Computed values

Cd₂P₃I [C2/c] by r2SCAN -> nearest-neighbour P–P distance 2.19 Å, minimum cadmium–phosphorus bond distance d_min 2.61 Å, minimum cadmium–iodine bond distance d_min 3.03 Å